First-principles data

CaBeB2O5 (P21/c, monoclinic), electron carriers
functional: HSE06 + SOC
maximum S²σ/τ at room temperature: 3.3 ×10¹⁰ W/(m K² s)
maximum S²σ/τ at 900 K: 19 ×10¹⁰ W/(m K² s)

KAgF4 (I4/mcm), electrons
functional: r2SCAN + SOC
remark: The electrons are so heavy that they may hop rather than move in bands, which the calculation assumes
maximum S²σ/τ at room temperature: 10 ×10¹⁰ W/(m K² s)
maximum S²σ/τ at 600 K: 8.8 ×10¹⁰ W/(m K² s)
maximum S²σ/τ at 900 K: 6.7 ×10¹⁰ W/(m K² s)

chalcopyrite-type NaPN2, electron carriers
functional: r2SCAN + SOC
maximum S²σ/τ at room temperature: 4.2 ×10¹⁰ W/(m K² s)
maximum S²σ/τ at 600 K: 11 ×10¹⁰ W/(m K² s)
maximum S²σ/τ at 900 K: 22 ×10¹⁰ W/(m K² s)

barium boride (Pm-3m, cubic), electron carriers
functional: HSE06 + SOC
maximum S²σ/τ at room temperature: 6.9 ×10¹⁰ W/(m K² s)
maximum S²σ/τ at 600 K: 19 ×10¹⁰ W/(m K² s)
maximum S²σ/τ at 900 K: 34 ×10¹⁰ W/(m K² s)

Au7P10I (P-31m, trigonal), hole carriers
functional: HSE06 + SOC
maximum S²σ/τ at room temperature: 19 ×10¹⁰ W/(m K² s)
maximum S²σ/τ at 600 K: 29 ×10¹⁰ W/(m K² s)
maximum S²σ/τ at 900 K: 32 ×10¹⁰ W/(m K² s)

elpasolite Cs2KScCl6 (Fm-3m), holes
functional: r2SCAN + SOC
maximum S²σ/τ at room temperature: 20 ×10¹⁰ W/(m K² s)
maximum S²σ/τ at 600 K: 25 ×10¹⁰ W/(m K² s)
maximum S²σ/τ at 900 K: 26 ×10¹⁰ W/(m K² s)

ordered CuBSe1.5S0.5 (C2, monoclinic), electron carriers
functional: HSE06 + SOC
maximum S²σ/τ at room temperature: 7.2 ×10¹⁰ W/(m K² s)
maximum S²σ/τ at 600 K: 24 ×10¹⁰ W/(m K² s)
maximum S²σ/τ at 900 K: 45 ×10¹⁰ W/(m K² s)

Ba3CaGe2O6 (P-3m1), electrons
functional: HSE06 + SOC
maximum S²σ/τ at room temperature: 19 ×10¹⁰ W/(m K² s)
maximum S²σ/τ at 600 K: 48 ×10¹⁰ W/(m K² s)
maximum S²σ/τ at 900 K: 70 ×10¹⁰ W/(m K² s)

Th2Re2Si2C (C2/m, monoclinic), hole carriers
functional: r2SCAN + SOC
remark: The undoped crystal's own electrons and holes change the coefficient by 10 μV/K or more up to 10²¹ per cm³ at 300 K, up to 10²¹ at 600 K and up to 10²¹ at 900 K, and the second set's often at heavier doping and lower temperature too. Those values, of which some even have their sign reversed, hang on the overlap, and on giving electrons and holes the same relaxation time. r2SCAN can close a real gap. HSE06 gives these bands no gap
maximum S²σ/τ at room temperature: 1.7 ×10¹⁰ W/(m K² s)
maximum S²σ/τ at 600 K: 2.6 ×10¹⁰ W/(m K² s)
maximum S²σ/τ at 900 K: 2.7 ×10¹⁰ W/(m K² s)

LiBiPd2O4 (P4/nmm, tetragonal), electron carriers
functional: r2SCAN + SOC
remark: The undoped crystal's own electrons and holes change the coefficient by 10 μV/K or more up to 10¹⁸ per cm³ at 600 K and up to 10¹⁹ at 900 K, and the second set's often at heavier doping and lower temperature too. Those values hang on the gap, and on giving electrons and holes the same relaxation time. r2SCAN usually makes a gap too narrow. HSE06 gives these bands a gap of 1.66 eV
maximum S²σ/τ at room temperature: 5.7 ×10¹⁰ W/(m K² s)
maximum S²σ/τ at 600 K: 15 ×10¹⁰ W/(m K² s)
maximum S²σ/τ at 900 K: 26 ×10¹⁰ W/(m K² s)

Ag2HgGeTe2S2 (Fmm2, orthorhombic), hole carriers
functional: HSE06 + SOC
peak relaxation-time-normalized power factor at room temperature with S at least 100 μV K⁻¹ in absolute value: 16 ×10¹⁰ W/(m K² s)

beta-BaZr(PO4)2, electron carriers
functional: r2SCAN + SOC
maximum S²σ/τ at room temperature: 4.5 ×10¹⁰ W/(m K² s)
maximum S²σ/τ at 600 K: 11 ×10¹⁰ W/(m K² s)
maximum S²σ/τ at 900 K: 18 ×10¹⁰ W/(m K² s)

sodalite-type C4A3, hole carriers
functional: r2SCAN + SOC
remark: The holes are so heavy that they may hop rather than move in bands, which the calculation assumes
maximum S²σ/τ at room temperature: 1.5 ×10¹⁰ W/(m K² s)
maximum S²σ/τ at 600 K: 1.9 ×10¹⁰ W/(m K² s)
maximum S²σ/τ at 900 K: 3.2 ×10¹⁰ W/(m K² s)

ordered Bi2Te2.5Se0.5 (C2/m, monoclinic), electron carriers
functional: HSE06 + SOC
maximum S²σ/τ at room temperature: 4.1 ×10¹⁰ W/(m K² s)
maximum S²σ/τ at 600 K: 15 ×10¹⁰ W/(m K² s)
maximum S²σ/τ at 900 K: 29 ×10¹⁰ W/(m K² s)

FeRuP4 (P2/m), holes
functional: r2SCAN + SOC
remark: The undoped crystal's own electrons and holes change the coefficient by 10 μV/K or more up to 10¹⁹ per cm³ at 600 K and up to 10²⁰ at 900 K, and the second set's often at heavier doping and lower temperature too. Those values hang on the gap, and on giving electrons and holes the same relaxation time. r2SCAN usually makes a gap too narrow. HSE06 gives these bands a gap of 1.11 eV
maximum S²σ/τ at room temperature: 20 ×10¹⁰ W/(m K² s)
maximum S²σ/τ at 600 K: 51 ×10¹⁰ W/(m K² s)
maximum S²σ/τ at 900 K: 72 ×10¹⁰ W/(m K² s)

ordered Ca2Ge0.5Si0.5 (R-3m, rhombohedral), electron carriers
functional: HSE06 + SOC
maximum S²σ/τ at room temperature: 7.5 ×10¹⁰ W/(m K² s)
maximum S²σ/τ at 600 K: 21 ×10¹⁰ W/(m K² s)
maximum S²σ/τ at 900 K: 38 ×10¹⁰ W/(m K² s)

ordered Sr0.25Ca0.75HfO3 (Pm, monoclinic), electron carriers
functional: r2SCAN + SOC
maximum S²σ/τ at room temperature: 8.0 ×10¹⁰ W/(m K² s)
maximum S²σ/τ at 600 K: 29 ×10¹⁰ W/(m K² s)
maximum S²σ/τ at 900 K: 52 ×10¹⁰ W/(m K² s)

orthorhombic Y2TiO5 (Pnma, orthorhombic), electron carriers
functional: r2SCAN + SOC
maximum S²σ/τ at room temperature: 9.6 ×10¹⁰ W/(m K² s)
maximum S²σ/τ at 600 K: 15 ×10¹⁰ W/(m K² s)
maximum S²σ/τ at 900 K: 19 ×10¹⁰ W/(m K² s)

BaCuSi2P3 (P21/m, monoclinic), hole carriers
functional: HSE06 + SOC
peak relaxation-time-normalized power factor at room temperature with S at least 100 μV K⁻¹ in absolute value: 5.3 ×10¹⁰ W/(m K² s)

CsTbS2 (R-3m, rhombohedral), electron carriers
functional: r2SCAN + SOC
maximum S²σ/τ at room temperature: 11 ×10¹⁰ W/(m K² s)
maximum S²σ/τ at 600 K: 31 ×10¹⁰ W/(m K² s)
maximum S²σ/τ at 900 K: 55 ×10¹⁰ W/(m K² s)

Sr2Hf3O8 (C2/m, monoclinic), electron carriers
functional: r2SCAN + SOC
maximum S²σ/τ at room temperature: 11 ×10¹⁰ W/(m K² s)
maximum S²σ/τ at 600 K: 28 ×10¹⁰ W/(m K² s)
maximum S²σ/τ at 900 K: 45 ×10¹⁰ W/(m K² s)

β-diarsenic tritelluride, electron carriers
functional: HSE06 + SOC
maximum S²σ/τ at 600 K: 68 ×10¹⁰ W/(m K² s)
maximum S²σ/τ at 900 K: 130 ×10¹⁰ W/(m K² s)

2H-copper(I) gallium oxide (P63/mmc, hexagonal), electron carriers
functional: r2SCAN + SOC
maximum S²σ/τ at room temperature: 2.9 ×10¹⁰ W/(m K² s)
maximum S²σ/τ at 600 K: 8.7 ×10¹⁰ W/(m K² s)

bismuth tungsten oxide (Pca21, orthorhombic), electron carriers
functional: r2SCAN + SOC
maximum S²σ/τ at room temperature: 6.1 ×10¹⁰ W/(m K² s)
maximum S²σ/τ at 600 K: 14 ×10¹⁰ W/(m K² s)
maximum S²σ/τ at 900 K: 21 ×10¹⁰ W/(m K² s)

NdIrSi3 (I4mm, tetragonal), hole carriers
functional: r2SCAN + SOC
remark: The undoped crystal's own electrons and holes change the coefficient by 10 μV/K or more up to 10²¹ per cm³ at 300 K, up to 10²¹ at 600 K and up to 10²¹ at 900 K, and the second set's often at heavier doping and lower temperature too. Those values hang on the overlap, and on giving electrons and holes the same relaxation time. In the DFT code and without spin-orbit coupling, HSE06 gives these bands no gap
maximum S²σ/τ at room temperature: 0.50 ×10¹⁰ W/(m K² s)
maximum S²σ/τ at 600 K: 1.1 ×10¹⁰ W/(m K² s)
maximum S²σ/τ at 900 K: 1.7 ×10¹⁰ W/(m K² s)

bismuth disulfide (C2/m, monoclinic), hole carriers
functional: HSE06 + SOC
maximum S²σ/τ at room temperature: 33 ×10¹⁰ W/(m K² s)
maximum S²σ/τ at 600 K: 67 ×10¹⁰ W/(m K² s)
maximum S²σ/τ at 900 K: 89 ×10¹⁰ W/(m K² s)

BaAg2SiTe2Se2 (C2), electrons
functional: r2SCAN + SOC
remark: The undoped crystal's own electrons and holes change the coefficient by 10 μV/K or more up to 10¹⁸ per cm³ at 600 K and up to 10¹⁹ at 900 K, and the second set's often at heavier doping and lower temperature too. Those values hang on the gap, and on giving electrons and holes the same relaxation time. r2SCAN usually makes a gap too narrow. HSE06 gives these bands a gap of 0.93 eV
peak relaxation-time-normalized power factor at room temperature with S at least 100 μV K⁻¹ in absolute value: 2.7 ×10¹⁰ W/(m K² s)
peak relaxation-time-normalized power factor at 600 K with S at least 100 μV K⁻¹ in absolute value: 7.5 ×10¹⁰ W/(m K² s)
peak relaxation-time-normalized power factor at 900 K with S at least 100 μV K⁻¹ in absolute value: 20 ×10¹⁰ W/(m K² s)

RbC4N5 (P21/c), holes
functional: r2SCAN + SOC
remark: The holes are so heavy that they may hop rather than move in bands, which the calculation assumes
maximum S²σ/τ at room temperature: 1.9 ×10¹⁰ W/(m K² s)
maximum S²σ/τ at 600 K: 1.6 ×10¹⁰ W/(m K² s)

BiSF (Pnma, orthorhombic), hole carriers
functional: r2SCAN + SOC
maximum S²σ/τ at room temperature: 34 ×10¹⁰ W/(m K² s)
maximum S²σ/τ at 600 K: 57 ×10¹⁰ W/(m K² s)
maximum S²σ/τ at 900 K: 67 ×10¹⁰ W/(m K² s)

Zr2NiP2 (P63/mmc, hexagonal), electron carriers
functional: HSE06 + SOC
maximum S²σ/τ at 600 K: 15 ×10¹⁰ W/(m K² s)
maximum S²σ/τ at 900 K: 26 ×10¹⁰ W/(m K² s)

LaAgO2 (R-3m, rhombohedral), electron carriers
functional: HSE06 + SOC
maximum S²σ/τ at room temperature: 15 ×10¹⁰ W/(m K² s)
maximum S²σ/τ at 600 K: 38 ×10¹⁰ W/(m K² s)
maximum S²σ/τ at 900 K: 60 ×10¹⁰ W/(m K² s)

ordered Ba0.5Sr0.5O (P4/mmm, tetragonal), electron carriers
functional: r2SCAN + SOC
maximum S²σ/τ at room temperature: 11 ×10¹⁰ W/(m K² s)
maximum S²σ/τ at 600 K: 30 ×10¹⁰ W/(m K² s)
maximum S²σ/τ at 900 K: 54 ×10¹⁰ W/(m K² s)